monoclinic Rb2YAcO4 [P2/m]
functional: r2SCAN shifted to the HSE06 gap
direct absorption onset at α = 1 μm⁻¹: 4.74 eV
calculated optical absorption onset relative to Eg: 0.59 eV
direct absorption onset at α = 10 μm⁻¹: 5.47 eV
589 nm absorption coefficient due to k-conserving transitions: 0.00 per μm
η_max of an ideal 0.5 μm thick solar cell (direct transitions only): 0.0 %

rhombohedral Tl2SrCr2O8 [R-3m]
functional: r2SCAN shifted to the HSE06 gap
direct absorption onset at α = 1 μm⁻¹: 3.59 eV
calculated optical absorption onset relative to Eg: 0.07 eV
direct absorption onset at α = 10 μm⁻¹: 3.67 eV
589 nm absorption coefficient due to k-conserving transitions: 0.00 per μm
η_max of an ideal 0.5 μm thick solar cell (direct transitions only): 0.9 %

monoclinic C2H8NBr [P21/m]
functional: r2SCAN+rVV10 shifted to the HSE06 gap
direct absorption onset at α = 1 μm⁻¹: 6.30 eV
calculated optical absorption onset relative to Eg: 0.03 eV
direct absorption onset at α = 10 μm⁻¹: 6.73 eV
589 nm absorption coefficient due to k-conserving transitions: 0.00 per μm
η_max of an ideal 0.5 μm thick solar cell (direct transitions only): 0.0 %

monoclinic Li4PbNiO6 [C2]
functional: r2SCAN+U shifted to the HSE06 gap
direct absorption onset at α = 1 μm⁻¹: 3.31 eV
calculated optical absorption onset relative to Eg: 0.39 eV
direct absorption onset at α = 10 μm⁻¹: 3.49 eV
589 nm absorption coefficient due to k-conserving transitions: 0.00 per μm
η_max of an ideal 0.5 μm thick solar cell (direct transitions only): 2.0 %

monoclinic K2MoO4 [C2/m]
functional: r2SCAN shifted to the HSE06 gap
direct absorption onset at α = 1 μm⁻¹: 6.03 eV
calculated optical absorption onset relative to Eg: 0.16 eV
direct absorption onset at α = 10 μm⁻¹: 6.13 eV
589 nm absorption coefficient due to k-conserving transitions: 0.00 per μm
η_max of an ideal 0.5 μm thick solar cell (direct transitions only): 0.0 %